* RuIrSb2 (space group P21/m): r²SCAN conventional cell volume 149.9 Å³, number of formula units Z 2, volume per atom 18.74 Å³
* RhCoRu2Ni2 (space group Cm): GGA-PBEsol (remark: doubtful: it relaxed to a cell whose proportions differ from the given one's by over 8%) unit cell volume (24 atoms) 287.8 Å³
* Ti3Rh2CoAl3 (space group P-62m): MACE-MPA-0 (machine-learned potential) cell volume 133.0 Å³, number of formula units Z 1
* Ba2In (space group I4/mcm): r²SCAN conventional cell volume 586.9 Å³, number of formula units Z 4
* Fe3Co3Ga2C (space group P4mm): PET-OMat-S (machine-learned potential) volume of the conventional unit cell 100.2 Å³, number of formula units Z 1, volume per atom 11.14 Å³
* aluminum diboride (space group P6/mmm): r²SCAN volume of the unit cell (Z = 1) 25.32 Å³
* ThOs2P2 (space group P3221): r²SCAN conventional cell volume (15 atoms) 270.5 Å³
* Sr2ScO3F (space group P4/nmm): r²SCAN cell volume 210.6 Å³, number of atoms in the cell 14, volume per atom 15.04 Å³
* wurtzite InSb (space group P63mc): PET-OMat-S (machine-learned potential) unit-cell volume (4 atoms) 146.1 Å³, volume per atom 36.52 Å³
* Cu6BiAsTe8 (space group Amm2): PET-OMAD-S (machine-learned potential) volume of the conventional unit cell (Z = 2) 866.0 Å³, volume per atom 27.06 Å³
* HoVO4 (space group I41/amd): PET-OMat-S+D3(BJ) (machine-learned potential) unit-cell volume (24 atoms) 320.7 Å³, volume per atom 13.36 Å³
* Ba2V2Se2OF2 (space group I4/mmm): GGA-PBEsol (remark: not the ground state; doubtful: it relaxed to a cell whose proportions differ from the given one's by over 8%) volume of the unit cell (Z = 2) 319.6 Å³
* ScNbFeGe2 (space group C2/m): MACE-MPA-0 (machine-learned potential) unit cell volume 325.8 Å³, number of formula units Z 4, volume per atom 16.29 Å³
* TiNbPdZn (space group P4mm): GGA-PBEsol unit cell volume (4 atoms) 61.68 Å³
* SnCd3SSe3 (space group R3m): LDA unit-cell volume (hexagonal axes, Z = 3) 531.1 Å³, volume per atom 22.13 Å³
* Mg4Zn3O7 (space group R3m): rigid-ion Morse (force field) cell volume V (hexagonal axes, Z = 3) 391.4 Å³